{"formula": "WZr2N3", "sg": "#71", "xc": "HSE06", "near-Fermi-level density of states (DOS, window half-width ≈ 0.2 eV) [states/eV per atom]": 0.287}